DFT results

glassy Si78N10C7H5 (density 2.348 g/cm³) was studied in r²SCAN with HSE06's shift (remark: a learned potential made the glass; this method failed a lab check: refractive index), where its refractive index at a wavelength of 633 nm equals 3.766.

glassy 36.8In2O3–34.2Ga2O3–29.1ZnO (mol%) was studied in r²SCAN with HSE06's shift (remark: a learned potential made the glass), where its refractive index at a wavelength of 633 nm equals 2.023.

amorphous Si64N36 at 2.630 g/cm³ was studied in r²SCAN with HSE06's shift (remark: a learned potential made the glass; this method failed a lab check: refractive index), where its refractive index at a wavelength of 633 nm equals 3.251.

amorphous Si46H28N26 at 2.117 g/cm³ was studied in r²SCAN with HSE06's shift (remark: a learned potential made the glass; this method failed a lab check: refractive index), where its refractive index at a wavelength of 633 nm equals 2.590.

glassy 72.4In2O3–27.6SiO2 (mol%) was studied in r²SCAN with HSE06's shift (remark: a learned potential made the glass), where its refractive index at a wavelength of 633 nm equals 2.015.

amorphous H50Si50 at 1.932 g/cm³ was studied in r²SCAN with HSE06's shift (remark: a learned potential made the glass; this method failed a lab check: refractive index), where its refractive index at a wavelength of 633 nm equals 3.059.

glassy 65.3In2O3–34.7SnO2 (mol%) was studied in r²SCAN with HSE06's shift (remark: a learned potential made the glass), where its refractive index at a wavelength of 633 nm equals 2.141.

glassy 37In2O3–34.2GeO2–20.5SnO2–8.2ZnO (mol%) was studied in r²SCAN with HSE06's shift (remark: a learned potential made the glass), where its refractive index at a wavelength of 633 nm equals 2.015.

Within r²SCAN with HSE06's shift, glassy 75ZnO–25SnO2 (mol%) (remark: a learned potential made the glass) is found to have a refractive index at a wavelength of 633 nm of 2.077.

amorphous In43Sn39Zn18 oxide was studied in r²SCAN with HSE06's shift (remark: a learned potential made the glass), where its refractive index at a wavelength of 633 nm equals 2.115.

Within r²SCAN with HSE06's shift, glassy 47.2Ga2O3–25.2SnO2–10.2In2O3–17.3ZnO (mol%) (remark: a learned potential made the glass) is found to have a refractive index at a wavelength of 633 nm of 1.970.

glassy 58ZnO–42SnO2 (mol%) was studied in r²SCAN with HSE06's shift (remark: a learned potential made the glass), where its refractive index at a wavelength of 633 nm equals 2.086.